Simulation summary

- Gd₂Co₂Br in P6̄m2, No. 187: r2SCAN principal EFG component Vzz at the Gd site 1.71 ×10²¹ V/m², ηQ(Gd) 0.00, absolute value of the nuclear quadrupole coupling constant of gadolinium 52.6 MHz, highest ν_NQR(Gd) 26.3 MHz, principal EFG component Vzz at the Br site 5.45 ×10²¹ V/m², ηQ(Br) 0.00
- Nd₂ZrSe₅ in Pnma, No. 62: r2SCAN stiffness coefficient c11 97.5 GPa, stiffness coefficient c12 60.3 GPa, stiffness coefficient c13 40.1 GPa, stiffness coefficient c22 137 GPa, stiffness coefficient c23 54.1 GPa, stiffness coefficient c33 120 GPa
- tetragonal double perovskite Sr₂GaSbO₆: r2SCAN ΔE_hull 0.0 meV/atom, atomization energy per atom 5.07 eV/atom, calculated density 6.30 g/cm3, formation energy with SOC -2.466 eV/atom; vs experiment: density 6.22 g/cm³ (tetragonal)
- C₈H₃BrO₄Zn in P2₁/c, No. 14: r2SCAN+rVV10 valence-band separation Ev1 − Ev2 0.00 eV
- dithallium triselenide in C2/c, No. 15: r2SCAN+rVV10 minimum Se–Se interatomic distance 2.39 Å, first-neighbor distance r(Tl–Se) 3.09 Å
- ScTiNi₂Sn₂ in R3m, No. 160: r2SCAN bulk modulus K 118 GPa
- Zn2AlO2N in Cmc21: r2SCAN phonon contribution to the Helmholtz free energy (T = 50 K) 73 meV/atom, phonon contribution to the Helmholtz free energy (T = 100 K) 71 meV/atom, phonon contribution to the Helmholtz free energy (T = 200 K) 63 meV/atom, phonon contribution to the Helmholtz free energy (T = 298 K) 48 meV/atom, phonon contribution to the Helmholtz free energy (T = 600 K) -33 meV/atom, phonon contribution to the Helmholtz free energy (T = 1000 K) -194 meV/atom
- Fm-3m Co(100) on P42/mnm MnF2(100): r2SCAN+rVV10 (remark: this method failed a lab check: work of separation) W_sep 0.90 J/m^2
- solid ethanol (C₂H₆O) in Pc, No. 7: r2SCAN+SOC hole-band spin splitting 0.00 meV, conduction band spin-splitting energy 0.00 meV
- Ni3VSe2S2 in Cmm2: r2SCAN ρλ product along the least favorable axis 65.4 ×10⁻¹⁶ Ω m², spin polarisation of the current -57 %
- 2H-aluminium nitride, iron-on-aluminum substitution: r2SCAN, against HSE06's band edges donor level below the CBM 4.61 eV, defect acceptor level above the valence band edge 3.74 eV, depth of the deepest CTL from the closest band edge 1.86 eV, defect luminescence band maximum 3.12 eV, classical capture barrier height in the configuration coordinate diagram 3.91 eV
- Mg5RhAu2 in Pbam: r2SCAN ε2 at 3 eV excluding the intraband (Drude) term 9.6, ε2 at 5 eV excluding the intraband (Drude) term 3.4
- SrPd₃CuB in P6/mmm, No. 191: r2SCAN calculated band gap 0.0 eV
- magnesium orthotellurate in R3̄, No. 148: HSE06 calculated minimum direct band gap 5.34 eV
- LiSnN in P6₃mc, No. 186: HSE06 calculated band gap 1.4 eV
- TiCo4Cu in F-43m: r2SCAN stiffness coefficient c11 239 GPa, stiffness coefficient c12 146 GPa, stiffness coefficient c44 79.4 GPa
- Pb₃CdSSe₃ in P4mm, No. 99, (001) biaxial strain, ε = +0.5%: PBEsol cell volume per atom 26 Å3/atom
- Ca₂Pd₂AgIn₅ in P4/mbm, No. 127: r2SCAN first-neighbor distance r(Pd–In) 2.73 Å, first-neighbor distance r(Ca–Pd) 2.94 Å, first-neighbor distance r(Ag–In) 3.06 Å
- NdPt₃B in P4mm, No. 99: r2SCAN+SOC (remark: The undoped crystal's own electrons and holes change the coefficient by 10 μV/K or more up to 10²¹ per cm³ at 300 K, up to 10²¹ at 600 K and up to 10²¹ at 900 K, and the second set's often at heavier doping and lower temperature too. Those values, of which some even have their sign reversed, hang on the overlap, and on giving electrons and holes the same relaxation time. r2SCAN can close a real gap. In the DFT code and without spin-orbit coupling, HSE06 gives these bands no gap) thermopower S (undoped, T = 300 K) -2 μV K⁻¹, thermopower S (undoped, T = 600 K) -4 μV K⁻¹, thermopower S (undoped, T = 900 K) -4 μV K⁻¹
- Sr₂Cu₃O₅ in Immm, No. 71: r2SCAN (remark: has imaginary modes) wavenumber of the most imaginary phonon mode -135 cm⁻¹, high-frequency edge of the phonon DOS 575 cm⁻¹, highest zone-center longitudinal optical phonon frequency 575 cm⁻¹
- Li₄(O₂)₃ in Cc, No. 9: r2SCAN O 2p orbital occupancy per atom 4.4, DOS-weighted average of E − EF over occupied O 2p states -4.09 eV
- thortveitite-type scandium pyrosilicate: r2SCAN (remark: without LO-TO splitting) ω_max(Γ) 1164 cm⁻¹
- scandium sesquisulfide in Fddd, No. 70: r2SCAN calculated density 2.89 g/cm3, formation energy with respect to competing phases -126 meV/atom, atomization energy per atom 5.58 eV/atom; vs experiment: density 2.96 g/cm³ (orthorhombic, powder, x-ray diffraction), cohesive energy 5.71 eV per atom (heats of formation)
- Ti₃VIr₂ in P3̄m1, No. 164: r2SCAN L* (CIELAB colour) 82, redness (a*) 0.00, b* coordinate in CIELAB colour space 1, CIELAB chroma C* 1